First-principles data

Formula & Space group & Functional & Remark & Result \\
\hline
LaCdPS & R-3m, no. 166 & GGA-PBEsol & - & volume of the conventional unit cell (hexagonal axes) 575.6 Å³; number of atoms in the cell 24 \\
NbTiCN & I-4m2, no. 119 & r²SCAN & - & volume of the conventional unit cell (16 atoms) 167.8 Å³ \\
h-WO3 & P6/mmm, no. 191 & GGA-PBEsol & - & volume of the conventional unit cell (12 atoms) 181.0 Å³; volume per atom 15.08 Å³ \\
HfZrO4 & R-3m, no. 166 & SCAN & - & volume of the conventional unit cell (hexagonal axes) 193.2 Å³; number of atoms in the cell 18 \\
B3 ZnO & - & PBEsol+D3 & - & volume of the conventional unit cell 94.06 Å³; number of atoms in the cell 8 \\
Ti2SnPtS8 & P3m1, no. 156 & GFN1-xTB (tight binding) & doubtful: it relaxed to a cell whose proportions differ from the given one's by over 8% & volume of the conventional unit cell (12 atoms) 204.7 Å³ \\
In2Al4P5Bi & P3m1, no. 156 & GGA-PBEsol & - & volume of the conventional unit cell 284.2 Å³; number of formula units Z 1 \\
HfHgGa2 & P4/mmm, no. 123 & MACE-MPA-0 (machine-learned potential) & - & volume of the conventional unit cell (Z = 1) 73.84 Å³ \\
Rh2PtIn & P4/mmm, no. 123 & PET-OMat-S (machine-learned potential) & - & volume of the conventional unit cell (Z = 1) 63.45 Å³ \\
Cs2Ti2S9 & R3 & r²SCAN+rVV10 & - & volume of the conventional unit cell (hexagonal axes) 3143 Å³; number of formula units Z 9 \\
Hf2ZrNi3PdAs4 & Cm, no. 8 & r²SCAN+rVV10 & - & volume of the conventional unit cell 389.7 Å³; number of formula units Z 2 \\
MgRhCuGa & Pmmm, no. 47 & MACE-MPA-0 (machine-learned potential) & - & volume of the conventional unit cell (4 atoms) 57.30 Å³ \\
MnPSe3 & C2 & rev-vdW-DF2 & - & volume of the conventional unit cell 433.3 Å³; number of formula units Z 4; volume per atom 21.67 Å³ \\
MoIr & P4/mmm & LDA & - & volume of the conventional unit cell 28.59 Å³; number of atoms in the cell 2 \\
AgAu5In4Sb4 & P-1, no. 2 & GGA-PBEsol & - & volume of the conventional unit cell (Z = 1) 328.5 Å³ \\
LaAg2Al3 & P6/mmm & MACE-MPA-0 (machine-learned potential) & - & volume of the conventional unit cell (Z = 1) 120.3 Å³ \\
La5Pt4AuAl15 & I4mm, no. 107 & r²SCAN & - & volume of the conventional unit cell 1025 Å³; number of formula units Z 2; volume per atom 20.50 Å³ \\
TiNiSi & P63mc & GGA-PBEsol & - & volume of the conventional unit cell 78.37 Å³; number of formula units Z 2 \\
Ge4Si3 & R3m & GFN1-xTB (tight binding) & - & volume of the conventional unit cell (hexagonal axes) 977.4 Å³; number of atoms in the cell 42 \\
monoclinic NaN3 & - & PET-OMat-S (machine-learned potential) & - & volume of the conventional unit cell 120.9 Å³; number of formula units Z 2; volume per atom 15.11 Å³ \\
Cs2Rb2BaSrTh2O8 & P2, no. 3 & r²SCAN & - & volume of the conventional unit cell (16 atoms) 334.9 Å³ \\
Li2ClI & R-3m & LDA & - & volume of the conventional unit cell (hexagonal axes) 240.1 Å³; number of formula units Z 3; volume per atom 20.01 Å³ \\
RbTl2Sn2Cl7 & Imm2 & r²SCAN+rVV10 & - & volume of the conventional unit cell 799.7 Å³; number of atoms in the cell 24 \\
rammelsbergite (NiAs2) & Pnnm, no. 58 & PET-OMat-S (machine-learned potential) & - & volume of the conventional unit cell (6 atoms) 99.40 Å³; volume per atom 16.57 Å³ \\
K2Mo3O10 & C2/c, no. 15 & r²SCANh & - & volume of the conventional unit cell 973.2 Å³; number of formula units Z 4; volume per atom 16.22 Å³ \\
TaWV2C4 & C2/m, no. 12 & GGA-PBEsol & - & volume of the conventional unit cell 155.4 Å³; number of formula units Z 2 \\
LaTaN2F2 & Cmc21, no. 36 & CHGNet 0.3.0 (machine-learned potential) & - & volume of the conventional unit cell 365.1 Å³; number of formula units Z 4 \\
Li2BiNbO6 & R3, no. 146 & PET-MAD-S 1.6 (machine-learned potential) & - & volume of the conventional unit cell (hexagonal axes, 30 atoms) 329.5 Å³ \\
DyAuGe & P63mc & r²SCAN & - & volume of the conventional unit cell 124.3 Å³; number of atoms in the cell 6 \\
Chevrel phase Mo6FeSe8 & R-3 & GGA-PBE & - & volume of the conventional unit cell (hexagonal axes) 909.6 Å³; number of atoms in the cell 45 \\
Sn3Si3N8 & Pm, no. 6 & HSE & - & volume of the conventional unit cell (14 atoms) 184.8 Å³; volume per atom 13.20 Å³ \\
Pt3Si2 & Cmcm, no. 63 & r²SCAN & - & volume of the conventional unit cell 299.8 Å³; number of formula units Z 4 \\